Calculated properties

Rb2WO3(TeO3) (space group P213) was studied in G0W0 from r2SCAN, before the exciton, where its one-shot GW bandgap before subtracting the exciton binding energy equals 5.75 eV.
H2Si2O3 (space group P321) was studied in G0W0 from r2SCAN, before the exciton, where its one-shot GW bandgap before subtracting the exciton binding energy equals 10.73 eV.